Computed values

1. hexagonal ZrTe [#187]: PBEsol lowest zone-centre optic mode frequency (negative when imaginary) 207.6 cm⁻¹, orientation-averaged linear thermal expansion coefficient α_L(300 K) 8.292 ppm/K, Grüneisen parameter at 300 K 1.499, isobaric heat capacity at 300 K 48.20 J/(mol K), absolute entropy at 298.15 K 68.30 J/(mol K)
2. orthorhombic La2Pd4Zn3 [#64]: r²SCAN convex hull distance ΔE_hull 6 meV per atom, atomization energy per atom 3.92 eV/atom, D(E_F) 0.38 per eV per atom, unenhanced Sommerfeld coefficient γ 8.01 mJ/(mol K²), density 8.78 g/cm3
3. tetragonal LaCoP [#109]: PBEsol+DMFT γ_el 11.652 mJ/(mol K²)
4. triclinic Cs4Co3F10 [#2]: r2SCAN+U heat capacity C_v at 50 K 134 J/(mol K), heat capacity C_v at 100 K 246 J/(mol K), heat capacity C_v at 200 K 350 J/(mol K), heat capacity C_v at 298 K 386 J/(mol K), heat capacity C_v at 600 K 413 J/(mol K), heat capacity C_v at 1000 K 420 J/(mol K)
5. monoclinic Ba2ZnBiP [#11]: r2SCAN+rVV10 heat capacity C_v at 50 K 65.5 J/(mol K), heat capacity C_v at 100 K 97.5 J/(mol K), heat capacity C_v at 200 K 115.5 J/(mol K), heat capacity C_v at 298 K 120.0 J/(mol K), heat capacity C_v at 600 K 123.5 J/(mol K), heat capacity C_v at 1000 K 124.5 J/(mol K)
6. monoclinic La4PtTeSe2 [#10]: r2SCAN+rVV10 convex hull distance ΔE_hull 53 meV per atom, atomization energy per atom 5.72 eV/atom, D(E_F) 0.63 per eV per atom, unenhanced Sommerfeld coefficient γ 11.84 mJ/(mol K²), density 7.25 g/cm3, ΔE_f with SOC -1.846 eV/atom
7. tetragonal Re2CoZn [#99]: PBEsol+DMFT γ_el 16.068 mJ/(mol K²)
8. orthorhombic IrCo2Al4 [#65]: PBEsol+DMFT γ_el 8.456 mJ/(mol K²)
9. cubic Ca4MgPt [#216]: r²SCAN convex hull distance ΔE_hull 9 meV per atom, atomization energy per atom 3.08 eV/atom, D(E_F) 0.70 per eV per atom, unenhanced Sommerfeld coefficient γ 9.84 mJ/(mol K²), density 3.38 g/cm3, ΔE_f with SOC -0.438 eV/atom
10. orthorhombic NbWAl [#74]: PBEsol+DMFT γ_el 4.809 mJ/(mol K²)
11. Cu2MgSiS4 [Pmn21]: r2SCAN+rVV10, quasi-harmonic to first order, at constant pressure, with the electrons' part, if any C_P (r²SCAN, T = 300 K) 174.4 J/(mol K)
12. monoclinic Sr2Cu2ZrSe5 [#12]: r2SCAN+rVV10, harmonic ω_upper/ω_lower of the lowest phonon gap (r2SCAN, 1 if none) 1, E_ZPE (r2SCAN) 24.3 meV per atom, S_vib(298 K, r2SCAN) 395 J/(mol K)
13. orthorhombic HfIn2 [#62]: r²SCAN convex hull distance ΔE_hull 24 meV per atom, atomization energy per atom 3.95 eV/atom, D(E_F) 0.31 per eV per atom, unenhanced Sommerfeld coefficient γ 2.22 mJ/(mol K²), density 10.32 g/cm3, ΔE_f with SOC -0.232 eV/atom
14. orthorhombic BaCuF5 [#71]: r²SCAN vibrational entropy S_vib at T = 50 K 23.1 J/(mol K), vibrational entropy S_vib at T = 100 K 67.2 J/(mol K), vibrational entropy S_vib at T = 200 K 142.1 J/(mol K), vibrational entropy S_vib at T = 298 K 198.1 J/(mol K), vibrational entropy S_vib at T = 600 K 309.4 J/(mol K), vibrational entropy S_vib at T = 1000 K 396.2 J/(mol K)
15. Ta2AlC MAX phase [#194]: r²SCAN λ_e-ph 0.31, relative contribution of the three lowest phonon branches to λ 23 %, critical temperature for superconductivity 0.00 K, anisotropic superconducting transition temperature 0.00 K, electronic specific heat coefficient γ including electron-phonon enhancement 3.8 mJ/(K² mol of formula units), N(E_F) for both spins 0.31 per eV per atom; vs observed: Sommerfeld coefficient 7.08 mJ/(mol K²) (211 MAX phase, low-temperature heat capacity)
16. rhombohedral SbRuO3 [#161]: PBEsol+DMFT γ_el 7.280 mJ/(mol K²)
17. Sr2MgSn8 [P4/mmm]: r²SCAN convex hull distance ΔE_hull 127 meV per atom, atomization energy per atom 3.09 eV/atom, D(E_F) 0.55 per eV per atom, unenhanced Sommerfeld coefficient γ 14.3 mJ/(mol K²), density 6.13 g/cm3, ΔE_f with SOC -0.239 eV/atom
18. Ir2O2F3 [C2/c]: r²SCAN convex hull distance ΔE_hull 0.0 meV per atom, atomization energy per atom 4.52 eV/atom, D(E_F) 0.34 per eV per atom, unenhanced Sommerfeld coefficient γ 5.60 mJ/(mol K²), density 9.91 g/cm3, ΔE_f with SOC -1.323 eV/atom
19. orthorhombic CoTeO3 [#62]: r2SCAN+U heat capacity C_v at 50 K 17.0 J/(mol K), heat capacity C_v at 100 K 46.0 J/(mol K), heat capacity C_v at 200 K 82.5 J/(mol K), heat capacity C_v at 298 K 100.0 J/(mol K), heat capacity C_v at 600 K 117.0 J/(mol K), heat capacity C_v at 1000 K 122.0 J/(mol K)
20. tetragonal La9Mg2In [#123]: r²SCAN convex hull distance ΔE_hull 86 meV per atom, atomization energy per atom 3.53 eV/atom, D(E_F) 1.10 per eV per atom, unenhanced Sommerfeld coefficient γ 31.2 mJ/(mol K²), density 5.80 g/cm3
21. FeNi3Ge [C2/c]: r²SCAN convex hull distance ΔE_hull 41 meV per atom, atomization energy per atom 4.66 eV/atom, D(E_F) 0.46 per eV per atom, unenhanced Sommerfeld coefficient γ 5.45 mJ/(mol K²), density 8.89 g/cm3
22. tetragonal YCu2Zn2 [#139]: r²SCAN convex hull distance ΔE_hull 65 meV per atom, atomization energy per atom 3.23 eV/atom, D(E_F) 0.50 per eV per atom, unenhanced Sommerfeld coefficient γ 5.90 mJ/(mol K²), density 6.92 g/cm3
23. Ni2SnTe2, two-dimensional structure: PBEsol+DMFT γ_el 6.015 mJ/(mol K²)
24. spinel CdGa2O4: a learned potential, harmonic, on a structure that the potential relaxed and DFT didn't upper edge divided by lower edge of the lowest-frequency gap in the phonon spectrum computed with a machine-learning force field (1 without a gap) 1.03, zero-point energy from a machine-learned potential 67.4 meV per atom, S_vib (298 K, MLIP) 131.6 J/(mol K)